Q: What does r2SCAN+rVV10 shifted to the HSE06 gap give for C11H12Cl2N2S2 (Fdd2)?
A: The refractive index at long wavelengths is 1.88, the electronic permittivity is 3.53, the refractive index at 589 nm is 1.95, the birefringence at long wavelengths is 0.372, the birefringence at 589 nm is 0.447 and the Abbe number is 16.

Task: estimate the r2SCAN+rVV10 result for Ta2AgS4 (P-3m1).
Answer: mean Bader charge (Ag) 0.50 e, mean Bader charge (Ta) 1.75 e and mean Bader charge (S) -1.00 e

Task: estimate the r2SCAN+rVV10 result for C21H44LiN3Si2 (P1).
Answer: electron density of states mass 1.2 m_e, effective density of conduction states at 300 K 3.3e+19 per cm³, distance to the next conduction band 0.74 eV, hole density of states mass 14 m_e, effective density of valence states at 300 K 1.4e+21 per cm³ and distance to the next valence band 0.74 eV

Q: What does HSE06 give for In3Se2S2 (C2/m)?
A: The volume is 24.0 Å³/atom.

Q: What does LDA give for C2INO (P-1)?
A: The mean electron mass is 3.17 m_e.

Q: What does r2SCAN with HSE06 band edges give for a cadmium vacancy in SnCdF6 (R-3) (remark: further charges may be stable)?
A: The transition level above valence band (-1/-2) is 3.56 eV and the transition level below conduction band (-1/-2) is 2.69 eV.

Task: estimate the GW (G₀W₀@r2SCAN) result for Sb2Se3 (P2_1/m).
Answer: computed band gap 0.61 eV
As measured, Sb2Se3 (phase not stated) has a band gap of 1.2 eV (direct, approximate value).

Q: What does r²SCAN give for perovskite IrSrO3(010) (slab: large)?
A: The adsorption energy of H by r2SCAN is -1.10 eV.

Task: estimate the r²SCAN result for Au2SrO4 (I4_1/a) (at 600 K).
Answer: median free path (heat carriers) 37 nm, median speed (heat carriers) 2.3 km/s and median lifetime (heat carriers) 14 ps

Q: What does r²SCAN give for NiSr2O3F (P4/nmm)?
A: The energy of formation is -2.62 eV/atom.

Q: What does r²SCAN give for Fe8NbMg3 (R3m)?
A: The mean Bader basin volume (Mg) is 5.7 Å³, the mean Bader basin volume (Nb) is 17.2 Å³ and the mean Bader basin volume (Fe) is 16.7 Å³.

Task: estimate the r²SCAN result for Zn2BO4H (P2_1).
Answer: field gradient Vzz (H) 3.67 ×10²¹ V/m², field gradient's asymmetry (H) 0.06, quadrupole coupling size (H) 0.254 MHz, highest NQR line (H) 0.194 MHz, field gradient Vzz (B) 2.61 ×10²¹ V/m² and field gradient's asymmetry (B) 0.03

Q: What does r²SCAN give for Sr8PtSi2O14 (C2)?
A: The energy of formation is -2.94 eV/atom.

Task: estimate the r2SCAN+rVV10 result for BiSr6Sb2As (P2_1/c).
Answer: electron density of states mass 0.18 m_e, effective density of conduction states at 300 K 2e+18 per cm³, distance to the next conduction band 0.28 eV, hole mass 2.0 m_e, hole density of states mass 2.4 m_e and effective density of valence states at 300 K 9.5e+19 per cm³

Task: estimate the r2SCAN with HSE06 band edges result for tin-site aluminum in SnIn2O5 (Cmcm) (remark: further charges may be stable).
Answer: zero phonon line (electron capture at charge 0) 1.51 eV, relaxation energy (electron capture at charge 0) 0.98 eV, mean phonon energy (electron capture at charge 0) 60 meV, lower bound on the Huang Rhys factor (electron capture at charge 0) 16.5 and classical barrier to nonradiative capture (electron capture at charge 0) 0.07 eV

Q: What does r2SCAN+rVV10 give for Re2Tl3OCl10 (I4/mmm)?
A: The energy of formation is -1.15 eV/atom.

Task: estimate the r2SCAN+rVV10 result for NpCaNaBr6 (P-31c).
Answer: net moment 0.44 μB/atom

Task: estimate the r²SCAN result for the (0001) surface of SnGeNb2(PO4)6 (R3).
Answer: surface energy 1.20 J/m2

Task: estimate the r2SCAN+rVV10 result for V4O5F7 (P1).
Answer: shear modulus 52 GPa and Young's modulus 109 GPa

Q: What does r²SCAN give for K3HoV2O8 (P-3m1) (remark: without LO-TO splitting)?
A: The top optical phonon is 966 cm-1.

Task: estimate the PBEsol result for AgPt2Mg4 (R-3m).
Answer: density of states within about 0.4 eV of the Fermi level 0.341 states/eV per atom

Task: estimate the r²SCAN result for PbGa5 (Cmmm).
Answer: density 7.45 g/cm³, energy above competing phases 190 meV/atom, cohesive energy 2.65 eV/atom and states at Fermi level 0.39 per eV per atom

Q: What does r²SCAN give for YGaO3 (P63/mmc)?
A: The strongest infrared line is 337 cm-1, the strongest infrared line's intensity is 2519 km/mol, the total infrared intensity is 3815 km/mol and the highest polar longitudinal frequency is 729 cm-1.

Q: What does r2SCAN+rVV10 give for C28H46Mn (P-1)?
A: The electrons per atom (filled shells, Mn 3d) is 5.7, the band centre from the valence band top (filled shells, Mn 3d) is -1.20 eV, the electrons per atom (filled shells, C 2p) is 3.2, the band centre from the valence band top (filled shells, C 2p) is -6.59 eV, the electrons per atom (filled shells, H 1s) is 0.6 and the band centre from the valence band top (filled shells, H 1s) is -6.36 eV.